Calculated properties

monoclinic Fe$_{13}$O$_{20}$ [P2$_{1}$/c] | r2SCAN meta-GGA | calculated density: 5.29 g/cc | energy relative to competing phases: 17 meV atom⁻¹ | cohesive energy: 5.21 eV/atom
TlZnPuTe3 [Cmcm] | r²SCAN+rVV10 | magnitude of m$_{s}$(Pu) with SOC: 4.80 μB | net spin moment μ$_{S}$ from a spin-orbit calculation: 4.87 μB per formula unit
orthorhombic PaCdBa$_{2}$S$_{5}$ [Cmc2$_{1}$] | r²SCAN+rVV10 | volume: 27 Å³/atom
orthorhombic PuBeBa$_{2}$S$_{5}$ [Cmc2$_{1}$] | r²SCAN+rVV10 | local magnetic moment on Pu: 4.01 μB
BaBe2N2 [I4/mcm] | r2SCAN meta-GGA | electron effective mass m$_{n}$* (density of states): 0.78 m_0 | conduction band effective density of states N$_{c}$ at room temperature: 1.7e+19 cm⁻³ | spacing of the two lowest CBs: 0.98 eV | hole mass: 2.2 m_0 | density-of-states mass m$_{d}$* for holes: 8.4 m_0 | N$_{V}$ (300 K): 6.1e+20 cm⁻³
Ca5As4P4 [C2/m] | HISS | calculated min. direct gap: 2.088 eV
inverse perovskite InTi$_{3}$C | r2SCAN meta-GGA | mean Ti on-site force constant: 180 N/m | mean In on-site force constant: 132 N/m | mean C on-site force constant: 240 N/m
AuAlS2 [C2/c] | r²SCAN shifted to the HSE06 gap | RI at 589 nm (along b): 2.68 | RI at 589 nm (almost normal to the bc plane): 3.10 | n at 589 nm along the indicatrix axis 8° from the crystallographic c axis: 3.34
monoclinic MgSrB$_{2}$O$_{5}$ [P2$_{1}$/c] | r2SCAN meta-GGA | electron Fröhlich parameter α$_{e}$: 2.72 | binding energy of the electron polaron: 166 meV | electron polaron effective mass: 0.87 m_0 | hole Fröhlich coupling constant: 10.6 | averaged LO-phonon energy E$_{LO}$: 58 meV
beta-MnS | r²SCAN and HSE06 | static dielectric constant ε$_{0}$: 8 [measured: MnS (α, Fm-3m): static permittivity = 20]
TaNb3AsP3 [Cm], -4.5% biaxial strain in the (001) plane, other dimensions held | r2SCAN meta-GGA | mean density of states in a window of roughly ±0.2 eV centred on E$_{F}$: 0.113 states/eV per atom | total energy per atom referenced to zero strain: 100.9 meV atom⁻¹ | average in-plane stress (σ$_{xx}$ + σ$_{yy}$)/2 (tensile > 0): -24.07 GPa
triclinic C7H5AlCl2O2 [P-1] | r²SCAN+rVV10 | bulk modulus under hydrostatic loading: 10.8 GPa
Pd2P4S5O7 [P1] | HSE06 hybrid DFT (remark: doubtful) | harmonic mean of the directional hole effective masses: 2.750 m_0
tetragonal Al$_{4}$PtPd$_{3}$Sr$_{2}$ [P-4m2] | r2SCAN meta-GGA | elastic stiffness constant C$_{11}$: 130 GPa | elastic stiffness constant C$_{12}$: 58.9 GPa | elastic stiffness constant C$_{13}$: 77.7 GPa | elastic stiffness constant C$_{33}$: 110 GPa | elastic stiffness constant C$_{44}$: 34.1 GPa | elastic stiffness constant C$_{66}$: 10.3 GPa
rhombohedral MnCd$_{3}$Br$_{8}$ [R-3m] | r²SCAN+U+rVV10 shifted to the HSE06 gap | zero-frequency electronic refractive index: 1.98 | ε$_{inf}$: 3.92 | optical constant n at 589 nm: 2.03 | static electronic birefringence: 0.037 | optical anisotropy Δn (589 nm): 0.041 | reciprocal dispersive power: 27
PdS$_{2}$/MoSeS vdW heterojunction | r²SCAN+rVV10 with HSE06 band edges (remark: this method failed a lab check: barrier for holes) | VBO (bottom layer − the top layer): -0.057 eV